Mo2TaS6 (P63/mcm) by r2SCAN → bulk modulus 42 GPa
ZrWTeO8 (P2) by r2SCAN → bulk modulus 104 GPa
Li3Ca2PaS6 (C2/m) by r2SCAN → bulk modulus 40 GPa
CrSbO2F6 (P-1) by r2SCAN+U+rVV10 → bulk modulus 23 GPa
AlTiV2O6 (R3) by r2SCAN+U → bulk modulus 219 GPa
Ga5InHg2Sr2 (C2) by r2SCAN → bulk modulus 51 GPa
AlZn3Sr2 (P-6m2) by r2SCAN → bulk modulus 40 GPa
AlSi2Se6 (I-42d) by r2SCAN+rVV10 → bulk modulus 28 GPa
Pd5YP (P4/mmm) by r2SCAN → bulk modulus 154 GPa
AuPt2B2 (I4/mmm) by r2SCAN → bulk modulus 188 GPa
Ga3Ti10Sb3 (Fmm2) by PBEsol → bulk modulus 130 GPa
Cd3Cs2Te4 (Ibam) by r2SCAN+rVV10 → bulk modulus 20 GPa
ZnRh2Mo (I4/mmm) by PET-OMAD-S (machine-learned potential) → bulk modulus 237 GPa
Al3OsU2 (P63/mmc) by r2SCAN → bulk modulus 112 GPa
IrZr (Cmcm) by r2SCAN → bulk modulus 200 GPa
AgYSr (I4mm) by r2SCAN → bulk modulus 35 GPa
WNi7 (P-6m2) by EAM (force field) → bulk modulus 176 GPa
Cu2DySi2 (I4/mmm) by r2SCAN → bulk modulus 127 GPa
InAu4Sb3 (Cmmm) by r2SCAN → bulk modulus 88 GPa
GaV3N (Cmcm) by r2SCAN → bulk modulus 157 GPa
Pr3SbSe3 (R3c) by r2SCAN+rVV10 → bulk modulus 67 GPa
MnHfGe (P-62m) by r2SCAN → bulk modulus 125 GPa
Cu2LaGeSi (I4mm) by PBEsol → bulk modulus 113 GPa
Y3Ag3ZrTe8 (R-3m) by r2SCAN+rVV10 → bulk modulus 47 GPa